DFT results

PtN₂ (platinum dinitride) (Pa3̄), temperature: 600, bands: hse06, carriers: electrons, doping: 21 by r²SCAN's bands fitted to HSE06's (with spin-orbit coupling) -> Eg used (HSE06+SOC) 2.64 eV
kesterite-type Ag₂ZnGeS₄ by r²SCAN's bands fitted to HSE06's (with spin-orbit coupling) -> Eg used (HSE06+SOC) 2.27 eV
Be1 Cu1 Ga1 Se3 (Cm) by r²SCAN's bands fitted to HSE06's (with spin-orbit coupling) -> Eg used (HSE06+SOC) 1.83 eV